Computed values

HSE06 run on Ca10InNb5O24 in P1 finished: density = 4.45 g/cm³, energy above competing phases = 13 meV/atom
r2SCAN+rVV10 run on NdPS in Pnma finished: density = 5.26 g/cm³, energy above competing phases = -72 meV/atom
r2SCAN+rVV10 run on Cu2ZnAs2 in P3m1 finished: density = 6.65 g/cm³, energy above competing phases = 155 meV/atom, cohesive energy = 3.18 eV/atom, states at Fermi level = 0.21 per eV per atom
r2SCAN+rVV10 run on amorphous In–Sn–Si–O (19.8 at.% In, 14.7 at.% Sn, 2.2 at.% Si and 63.4 at.% O) (remark: a learned potential made the glass) finished: density = 6.53 g/cm³
r²SCAN run on Mn2NbSi in Fm-3m finished: density = 7.72 g/cm³, energy above competing phases = 223 meV/atom, cohesive energy = 4.62 eV/atom, states at Fermi level = 0.68 per eV per atom
r²SCAN run on TiCo8 in I4/mmm finished: density = 8.51 g/cm³, cohesive energy = 4.77 eV/atom, states at Fermi level = 0.69 per eV per atom
r²SCAN run on MgCdSeS in P3m1 finished: density = 4.00 g/cm³, energy above competing phases = 52 meV/atom, cohesive energy = 3.23 eV/atom
r²SCAN run on tetragonal perovskite strontium hafnate finished: density = 7.63 g/cm³, energy above competing phases = 7 meV/atom, cohesive energy = 6.98 eV/atom; vs experiment: SrHfO3 (perovskite): density 7.74 g/cm³ (from unit-cell volume)
r²SCAN run on CaSO4 in P6222 finished: density = 2.56 g/cm³, energy above competing phases = 13 meV/atom, cohesive energy = 5.09 eV/atom; vs experiment: density 2.61 g/cm³ (soluble anhydrite, 298 K); CaSO4 (Cmcm): cohesive energy 2887.8 kJ/mol, or 4.9883 eV per atom (298.15 K, enthalpy of atomisation at 298 K)
r2SCAN+rVV10 run on amorphous La–Sr–O (30.5 at.% La, 11.9 at.% Sr and 57.6 at.% O) (remark: a learned potential made the glass) finished: density = 5.69 g/cm³
r²SCAN run on cadmium diphosphide in I4_122 finished: density = 4.30 g/cm³, energy above competing phases = 20 meV/atom, cohesive energy = 2.80 eV/atom; vs experiment: CdP2 (α, Pna21): density 4.19 g/cm³ (single crystal, directly measured density)
r²SCAN run on Ti4Tc2O in Fd-3m finished: density = 6.87 g/cm³, energy above competing phases = 107 meV/atom, cohesive energy = 5.92 eV/atom, states at Fermi level = 0.52 per eV per atom
r²SCAN run on strontium zirconate in Pnma finished: density = 5.42 g/cm³, energy above competing phases = -38 meV/atom, cohesive energy = 6.79 eV/atom; vs experiment: density 5.48 g/cm³
r2SCAN+rVV10 run on amorphous Hf–Al–O (26.1 at.% Hf, 8.7 at.% Al and 65.2 at.% O) (remark: a learned potential made the glass) finished: density = 8.169 g/cm³, Young's modulus = 148.566 GPa, mean coordination of the cations = 5.933, mean bond length = 2.050 Å, formation energy = -3.604 eV/atom
vdW-DF-cx run on Ca7Sb3O2 in I4/mmm finished: density = 3.98 g/cm³, energy above competing phases = 39 meV/atom, states at Fermi level = 0.32 per eV per atom
PBEsol run on CaHgSn in P63/mmc finished: density = 7.724 g/cm³, mean distance to the nearest neighbour = 2.992 Å, lattice constant a = 4.845 Å, lattice constant c = 7.600 Å, mean distance from the Hg site to its 3 nearest neighbours = 2.797 Å